Computed values

When melt-quenched amorphous Si58C19H16O7 (2.481 g/cm3) is calculated with r2SCAN+rVV10 (remark: a learned potential made the glass), the cv (harmonic, 100 K) is 0.248 J g⁻¹ K⁻¹, the cv (harmonic, 150 K) is 0.420 J g⁻¹ K⁻¹, the cv (harmonic, 200 K) is 0.565 J g⁻¹ K⁻¹, the cv (harmonic, 250 K) is 0.682 J g⁻¹ K⁻¹, the cv (harmonic, 300 K) is 0.775 J g⁻¹ K⁻¹ and the cv (harmonic, 400 K) is 0.905 J g⁻¹ K⁻¹. We ran HSE on Sc on the Hf site paired with Sc on the Hf site in ordered Hf0.5Zr0.5O2 (Pc, #7) (ordered arrangement of the alloy atoms) (remark: the host may rearrange around Sc_Hf–Sc_Hf(+1)) and found that its total magnetisation (charge state +1) is 1 Bohr magnetons. We ran r²SCAN on strontium tellurite (P2_1/c, #14) (evaluated at temperature T = 300 K) and found that its intragrain lattice thermal conductivity along a for a grain size of 100 nm is 1.3 W/m-K, its intragranular κ_lat along the b axis (grain size 100 nm) is 1.8 W/m-K and its lattice contribution to the thermal conductivity along c within one grain of size 100 nm is 1.7 W/m-K. When C20H20Br4I2N4 (P-1, #2) is calculated with r2SCAN+rVV10, the Pugh ratio (K/G) is 2.64, the speed of longitudinal sound waves is 2.85 km s⁻¹, the speed of sound (transverse waves) is 1.43 km s⁻¹, the average acoustic velocity is 1.60 km s⁻¹, the θD is 210 K and the glass limit of κ_lat is 0.61 W/m-K. When Ca2AgZn3 (Fmmm) is calculated with r²SCAN, the width of the energy range where the principal components of Re ε differ in sign is 0.00 eV and the mean imaginary part of the interband dielectric function from 800 to 2500 nm is 24. When PuCs2Br4F2 (P-1, #2) is calculated with r2SCAN+U, the spontaneous magnetization is 0.15 T. We ran r²SCAN on PdFeTi6 (C2/m, #12) and found that its unscreened free-electron (Drude) plasma energy is 2.70 eV, its smallest eigenvalue of the unscreened plasma frequency tensor is 2.36 eV, its lowest plasmon frequency is 12.69 eV, its localized surface plasmon resonance quality factor −ε1/ε2 at 633 nm is 0.01, its solar absorptance at zero transmittance is 40 % and its visible light transmittance of a 10 nm film is 17 %. When Ti on the Sc site in Sc3YO6 (P2_1/m, #11) is calculated with r2SCAN, against HSE06's band edges, the defect donor level below the conduction band edge is 1.20 eV and the ionization energy of the deepest defect level, measured from the nearer band edge is 1.20 eV. When a vacancy on the F sublattice in ordered Ga0.5Al0.5F3 (R-3, #148) is calculated with r2SCAN with HSE06 band edges, the number of unpaired electrons in the +1 charge state is 0.00, the number of unpaired electrons in the 0 charge state is 1 and the number of unpaired electrons in the -1 charge state is 0.00. We ran r2SCAN+rVV10 on melt-quenched amorphous La0.4O0.6 (remark: a learned potential made the glass) and found that its ion-clamped dielectric constant is 4.29 and its static dielectric constant ε0 is 27.7. We ran r2SCAN+rVV10 on PbCl2-type europium(II) chloride and found that its electron m* (∥ c) is 0.61 m₀, its me* along a is 0.68 m₀ and its electron effective mass along b is 0.89 m₀. When Ge on the Ga site paired with In on the Ga site in gallium nitride is calculated with r²SCAN, the lowest energy found at a separation of 4.5 Å relative to the nearest-neighbor pair (charge state +1) is 0.04 eV.